Simulation summary

Within r2SCAN, ZrTi₂Ge (Cmcm) is found to have a V/N of 18.2 Å3/atom.